Simulation summary

hexagonal FeNaH3 (P6_3/mmc), spins up-down-up-down / DFT-HSE06 / magnetic moment per atom: 0.0 μ_B/atom
orthorhombic BiLa3Se6 (Cmc2_1) / r2SCAN+rVV10 / magnetic moment per atom: 0.0 μ_B/atom
BaSrFeTaO6 (F-43m) / PBE0 (remark: not the ground state) / magnetic moment per atom: 0.5 μ_B/atom
La3SbSe3 (R3c) / DFT-r2SCAN / magnetic moment per atom: 0.0 μ_B/atom
Mg3ZnV2O8 (R-3m), +2.4% uniaxial strain along [0001], other dimensions held / DFT-PBEsol / magnetic moment per atom: 0.1 μ_B/atom
rhombohedral URbCl6 (R-3m) / r2SCAN+U / magnetic moment per atom: 0.0 μ_B/atom
Ca2Pt3Sb4 (I4/mmm) / DFT-r2SCAN / magnetic moment per atom: 0.0 μ_B/atom
tetragonal CrTlBrCl2 (P4/mmm) / r2SCAN+U+rVV10 / magnetic moment per atom: 0.8 μ_B/atom
rhombohedral Rh2OS2 (R3m) / r2SCAN+rVV10 / magnetic moment per atom: 0.0 μ_B/atom
rhombohedral TaIr3Ba4O12 (R-3m) / DFT-r2SCAN / magnetic moment per atom: 0.0 μ_B/atom
double perovskite TaLa2LiO6 / DFT-r2SCAN / magnetic moment per atom: 0.0 μ_B/atom
monoclinic Au2TiHf (C2/m) / HISS / magnetic moment per atom: 0.4 μ_B/atom
SnS2 (P42/nmc) / r2SCAN+rVV10 / magnetic moment per atom: 0.0 μ_B/atom
monoclinic CeTl3Sb2S6 (C2/m) / r2SCAN+rVV10 / magnetic moment per atom: 0.1 μ_B/atom
tetragonal Cr5Ge3 (I4/mcm) / BEEF-vdW (remark: in its own antiferromagnetic order) / magnetic moment per atom: 0.0 μ_B/atom
rhombohedral Ag3V4Ba3 (R3m) / DFT-r2SCAN / magnetic moment per atom: 0.4 μ_B/atom
NaTl-type InNa / DFT-r2SCAN / magnetic moment per atom: 0.0 μ_B/atom
triclinic Cu9Y3Ba6O20 (P-1) / DFT-r2SCAN / magnetic moment per atom: 0.0 μ_B/atom
tetragonal MoGdO4 (I4_1/amd) / DFT-r2SCAN / magnetic moment per atom: 1.3 μ_B/atom
NaIrH2Cl8 (C2/m) / r2SCAN+rVV10 / magnetic moment per atom: 0.0 μ_B/atom
rhombohedral Sn29Zn5Ba4K2 (R3) / r2SCAN+rVV10 / magnetic moment per atom: 0.0 μ_B/atom
BeGaAsTe (R3m) / DFT-r2SCAN / magnetic moment per atom: 0.0 μ_B/atom
ScCo5 (F-43m) / DFT-r2SCAN / magnetic moment per atom: 1.3 μ_B/atom
tetragonal VSi2 (I4/mmm) / DFT-PBEsol / magnetic moment per atom: 0.0 μ_B/atom
rhombohedral Mg4Sb2Te (R-3m) / vdW-DF-cx / magnetic moment per atom: 0.0 μ_B/atom
Li2CaCrO4 (I-42m) / r2SCAN+U / magnetic moment per atom: 0.0 μ_B/atom
tetragonal Cr4AsP (P4/nmm), 2 + 2 superlattice / DFT-PBEsol (remark: not the ground state) / magnetic moment per atom: 1.2 μ_B/atom
orthorhombic AgYSrTe3 (Pnma) / r2SCAN+rVV10 / magnetic moment per atom: 0.0 μ_B/atom
tetragonal GaCd2CuTe4 (I-42m) / DFT-HSE06 / magnetic moment per atom: 0.0 μ_B/atom
Ni17Ge4Se4 (P4mm) / r2SCAN+rVV10 / magnetic moment per atom: 0.0 μ_B/atom
LaMnSiN (P4/nmm) / DFT-r2SCAN / magnetic moment per atom: 0.0 μ_B/atom
tetragonal In2TaTi (P4/mmm) / DFT-r2SCAN / magnetic moment per atom: 0.0 μ_B/atom